Simulation summary

Within r2SCAN, a random alloy of FeSi0.5Ti0.5 in Pm-3m is found to have a mixing energy of -124.3 meV/atom, an interaction parameter of -0.994 eV per shared site, a density of 6.87 g/cm³ and a volume above Vegard's law of -0.2 %.